Simulation summary

Crystal; Symmetry; Method; Result
CrRhTaO6; P42nm; r2SCAN+U; "EFG V_zz (Ta) 9.80 ×10²¹ V/m²; asymmetry parameter of the electric field gradient at Ta 0.95; magnitude of the Ta quadrupole coupling constant 751 MHz; Ta NQR frequency ν_NQR (highest line) 145 MHz"
CsAuO2; Cmcm; r2SCAN; "EFG V_zz (Cs) 4.11 ×10²¹ V/m²; asymmetry parameter of the electric field gradient at Cs 0.13; magnitude of the Cs quadrupole coupling constant 0.341 MHz; Cs NQR frequency ν_NQR (highest line) 0.073 MHz; EFG V_zz (O) -14.2 ×10²¹ V/m²; asymmetry parameter of the electric field gradient at O 0.37"
C4H14F5InN2; Ibam; r2SCAN+rVV10; "EFG V_zz (N) 2.60 ×10²¹ V/m²; asymmetry parameter of the electric field gradient at N 0.67; magnitude of the N quadrupole coupling constant 1.28 MHz; N NQR frequency ν_NQR (highest line) 1.18 MHz; EFG V_zz (In) 8.83 ×10²¹ V/m²; asymmetry parameter of the electric field gradient at In 0.03"
Y2GeWO8; I-4; r2SCAN; "EFG V_zz (Ge) 3.01 ×10²¹ V/m²; asymmetry parameter of the electric field gradient at Ge 0.00; magnitude of the Ge quadrupole coupling constant 14.3 MHz; Ge NQR frequency ν_NQR (highest line) 2.38 MHz; EFG V_zz (W) 32.0 ×10²¹ V/m²; asymmetry parameter of the electric field gradient at W 0.00"
La3Pt6Ga2; Im-3m; r2SCAN; "EFG V_zz (La) 17.1 ×10²¹ V/m²; asymmetry parameter of the electric field gradient at La 0.00; magnitude of the La quadrupole coupling constant 85.0 MHz; La NQR frequency ν_NQR (highest line) 18.2 MHz; EFG V_zz (Ga) 8.12 ×10²¹ V/m²; asymmetry parameter of the electric field gradient at Ga 0.00"
Fe5Ir6Ga; Cmmm; r2SCAN; "EFG V_zz (Ga) -0.10 ×10²¹ V/m²; asymmetry parameter of the electric field gradient at Ga 0.94; magnitude of the Ga quadrupole coupling constant 0.399 MHz; Ga NQR frequency ν_NQR (highest line) 0.227 MHz"
Ti4MoTe4; I4/m; r2SCAN; "EFG V_zz (Ti) -0.96 ×10²¹ V/m²; asymmetry parameter of the electric field gradient at Ti 0.81; magnitude of the Ti quadrupole coupling constant 5.72 MHz; Ti NQR frequency ν_NQR (highest line) 1.14 MHz; EFG V_zz (Mo) -16.7 ×10²¹ V/m²; asymmetry parameter of the electric field gradient at Mo 0.00"
Ba2SrGaO; P4/mmm; r2SCAN+rVV10; "EFG V_zz (Ba) -11.0 ×10²¹ V/m²; asymmetry parameter of the electric field gradient at Ba 0.27; magnitude of the Ba quadrupole coupling constant 62.6 MHz; Ba NQR frequency ν_NQR (highest line) 31.7 MHz; EFG V_zz (Sr) -14.2 ×10²¹ V/m²; asymmetry parameter of the electric field gradient at Sr 0.00"